Computed values

Calculations on a substitutional gallium impurity at the titanium site in orthorhombic rubidium titanyl phosphate (Pna21) (Wyckoff position 4a (0.25, 0.76, 0.82)) with r2SCAN with HSE06 band edges yield an unpaired-electron count n_unp at a net charge of +1 of 0.00, an unpaired-electron count n_unp at a net charge of 0 of 1 and an unpaired-electron count n_unp at a net charge of -1 of 0.00. Calculations on a substitutional nitrogen impurity at the oxygen site in brownmillerite-type Sr2In2O5 (4b lattice site, (x, y, z) = (0.25, 0.62, 0.39), growth limit where this defect forms most easily) with r2SCAN with HSE06 band edges yield a formation energy ΔEf with the Fermi level at the center of the bandgap of 2.43 eV. With DFT-r2SCAN, we obtain for amorphous Hf62Ti38 oxide (remark: a learned potential made the glass) a static dielectric constant of 21.155. Calculations on triclinic C6H12S2 (P-1) with rVV10 (remark: doubtful) yield a CBM effective mass of 5.06 m0.